Cs2NaSbSe4 (No. 121)
functional: a learned potential, harmonic, at constant volume, on a structure that the potential relaxed and DFT didn't
harmonic heat capacity at 298 K by a learned potential: 192.8 J/(mol K)

Rb2NaAs (No. 63), element: Na
functional: PBEsol, harmonic
top-to-bottom frequency ratio of the lowest-lying gap in the PBEsol phonon spectrum (1 when there is no gap): 1.22
PBEsol zero-point energy: 16.0 meV/atom
vibrational entropy at 298 K (PBEsol): 204.8 J/(mol K)
normalized first moment of the Na partial phonon DOS (PBEsol): 142 cm⁻¹
average force constant of the Na atoms from DFT-PBEsol: 33 N/m
PBEsol rms displacement of Na along one axis at 0 K: 0.0824 angstrom